DFT results

crystal	symmetry	functional	result
Li3LaAg4	R-3m, #166	PET-OMAD-S (machine-learned potential)	unit cell volume (hexagonal axes, 24 atoms) 459.0 Å³; volume per atom 19.13 Å³
SiGeCl4	Pmn21, #31	HSE06+D3	unit cell volume (12 atoms) 364.6 Å³; volume per atom 30.38 Å³
Ga2TeSe	R3m, #160	PBE+D3(BJ)	unit cell volume (hexagonal axes) 326.6 Å³; number of formula units Z 3; volume per atom 27.21 Å³
Cs2SrFeI5F	Cm, #8	r2SCAN+U	unit-cell volume (Z = 2) 793.2 Å³